compound	symmetry	theory	result
NbTiMo4	Cmmm	DFT (PBEsol)	volume of the unit cell 187.7 Å³; number of formula units Z 2; volume per atom 15.64 Å³
Mg₃Au₂Zn₂	#65	DFT (PBEsol)	volume of the unit cell 236.5 Å³; number of atoms in the cell 14
IrCo₃Pt	#160	DFT (PBEsol)	volume of the unit cell (hexagonal axes) 186.0 Å³; number of atoms in the cell 15
Sc3HfTc2Al2	Pn-3m	r2SCAN meta-GGA	volume of the unit cell (16 atoms) 286.6 Å³